DFT (r2SCAN) run on Pd7InSb2P2 (space group I4/mmm) finished: formation energy relative to the convex hull = 82 meV per atom, E_coh per atom = 4.03 eV per atom, N(E_F) = 0.31 per eV per atom, γ_bare = 8.9 mJ/(mol K²), density = 8.68 g cm⁻³, SOC-corrected formation energy = -0.444 eV per atom
DFT (r2SCAN) run on lithium lead neptunium oxide LiPbNp2O8 (space group C2/m) finished: formation energy relative to the convex hull = 116 meV per atom, E_coh per atom = 5.43 eV per atom, N(E_F) = 0.59 per eV per atom, γ_bare = 16.6 mJ/(mol K²), density = 7.58 g cm⁻³, SOC-corrected formation energy = -2.462 eV per atom
DFT (r2SCAN) run on Nb2Ga (space group I4/mcm) finished: formation energy relative to the convex hull = 39 meV per atom, E_coh per atom = 5.57 eV per atom, N(E_F) = 0.54 per eV per atom, γ_bare = 3.81 mJ/(mol K²), density = 8.30 g cm⁻³
DFT (r2SCAN) run on intermetallic NbPd6Pt2 (space group C2/m) finished: formation energy relative to the convex hull = 0.0 meV per atom, E_coh per atom = 5.05 eV per atom, N(E_F) = 0.71 per eV per atom, γ_bare = 15.12 mJ/(mol K²), density = 13.65 g cm⁻³, SOC-corrected formation energy = -0.331 eV per atom
r²SCAN+U+rVV10 run on Li4MnI6F (space group F-43m) finished: formation energy relative to the convex hull = 132 meV per atom, N(E_F) = 0.34 per eV per atom, γ_bare = 9.6 mJ/(mol K²), density = 3.74 g cm⁻³, SOC-corrected formation energy = -1.287 eV per atom
r²SCAN+rVV10 run on silver americium chloride AgAm2Cl8 (space group C2/m) finished: formation energy relative to the convex hull = 28 meV per atom, E_coh per atom = 3.59 eV per atom, N(E_F) = 0.40 per eV per atom, γ_bare = 10.4 mJ/(mol K²), density = 5.60 g cm⁻³, SOC-corrected formation energy = -1.902 eV per atom
DFT (r2SCAN) run on vanadium tungsten silicide V5WSi2 (space group P-4m2) finished: formation energy relative to the convex hull = 2 meV per atom, E_coh per atom = 5.56 eV per atom, N(E_F) = 1.13 per eV per atom, γ_bare = 21.28 mJ/(mol K²), density = 7.82 g cm⁻³, SOC-corrected formation energy = -0.471 eV per atom
DFT (r2SCAN) run on strontium germanide Sr2Ge3 (space group Cmcm) finished: formation energy relative to the convex hull = 58 meV per atom, E_coh per atom = 3.62 eV per atom, N(E_F) = 0.43 per eV per atom, γ_bare = 5.05 mJ/(mol K²), density = 4.80 g cm⁻³